| Formula | Space group | System | Theory | Remark | Peak thermoelectric power factor per relaxation time at room temperature [×10¹⁰ W/(m K² s)] | Peak thermoelectric power factor per relaxation time at 600 K [×10¹⁰ W/(m K² s)] | Peak thermoelectric power factor per relaxation time at 900 K [×10¹⁰ W/(m K² s)] |
|---|---|---|---|---|---|---|---|
| SrIn2 | #194 | electrons | r2SCAN+SOC | The undoped crystal's own electrons and holes change the coefficient by 10 μV/K or more up to 10²⁰ per cm³ at 300 K, up to 10²¹ at 600 K and up to 10²¹ at 900 K, and the second set's often at heavier doping and lower temperature too. Those values hang on the overlap, and on giving electrons and holes the same relaxation time. r2SCAN can close a real gap. HSE06 gives these bands no gap | 15 | 44 | 72 |